Sr5Zn2Sn (I4/mcm) by r2SCAN meta-GGA → bulk resistivity times mean free path along the axis where the product is largest 98.6 ×10⁻¹⁶ Ω m², charge-current spin polarization P_j 0.0 %
Sn2ZnTm (P4/nmm, #129) by r2SCAN meta-GGA → bulk resistivity times mean free path along the axis where the product is largest 21.6 ×10⁻¹⁶ Ω m²
AlZr4Ge (I422, #97) by r2SCAN meta-GGA → bulk resistivity times mean free path along the axis where the product is largest 16.5 ×10⁻¹⁶ Ω m²
Au5RuLa6 (Immm, #71) by r2SCAN meta-GGA → bulk resistivity times mean free path along the axis where the product is largest 19.0 ×10⁻¹⁶ Ω m²
Au2CuPt (P4/mmm, #123) by r2SCAN meta-GGA → bulk resistivity times mean free path along the axis where the product is largest 9.19 ×10⁻¹⁶ Ω m²
AlCo8Sc3 (R3m, #160) by r2SCAN meta-GGA → bulk resistivity times mean free path along the axis where the product is largest 14.4 ×10⁻¹⁶ Ω m², charge-current spin polarization P_j 41 %
In2ZnSr2 (Amm2, #38) by r2SCAN meta-GGA → bulk resistivity times mean free path along the axis where the product is largest 24.8 ×10⁻¹⁶ Ω m²
GaAu8Cu6 (R-3, #148) by r2SCAN meta-GGA → bulk resistivity times mean free path along the axis where the product is largest 14.5 ×10⁻¹⁶ Ω m²